Computed values

Formula	Symmetry	Theory	Remark	Result
Bi₂Te₂S	R-3m	PBEsol+D3(BJ)	-	cell volume V (hexagonal axes) 441.2 Å³; number of formula units Z 3
Ni₂AgSn	F-43m	PET-OMat-S (machine-learned potential)	-	cell volume V 240.1 Å³; number of formula units Z 4; volume per atom 15.01 Å³
zinc-blende SnSi	-	DFT-r2SCAN	-	cell volume V 217.8 Å³; number of formula units Z 4
27R-silicon carbide	-	MACE-MPA-0 (machine-learned potential)	-	cell volume V (hexagonal axes) 571.1 Å³; number of atoms in the cell 54
FeCoGa₂	C2/m	DFT-HSE06	doubtful: it relaxed to a cell whose proportions differ from the given one's by over 8%	cell volume V 104.0 Å³; number of formula units Z 2
Pt₂Ir₂GeSi₃	Pm	MACE-MPA-0 (machine-learned potential)	-	cell volume V (8 atoms) 121.7 Å³; volume per atom 15.22 Å³
ScClBr₂	C2/m	PET-MAD-S 1.6+D3(BJ) (machine-learned potential)	-	cell volume V (16 atoms) 471.4 Å³
Co8ScO4(PO4)3F4	P1	r2SCAN+U	-	cell volume V 363.8 Å³; number of atoms in the cell 32
Sr5Pt2Ag2Sb4Cl2	R-3m	DFT-r2SCAN	-	cell volume V (hexagonal axes, Z = 3) 1260 Å³
HfRhCuSi₂	I-4m2	TM	-	cell volume V 143.3 Å³; number of formula units Z 2
yttrium(III) telluride	Pnma	r2SCAN+rVV10	-	cell volume V 643.0 Å³; number of atoms in the cell 20
TaSi3CGe3	P3m1	PET-OMAD-S (machine-learned potential)	-	cell volume V 148.2 Å³; number of formula units Z 1